r²SCAN+rVV10 gives CH9Cl2N5 (P21/c) a computed E_gap of 5.2 eV.
TASK predicts that ordered Mg0.25Cd0.75Te (P3m1) (under uniaxial strain of -1% in the [1-100] direction) has a computed E_gap of 2.3 eV.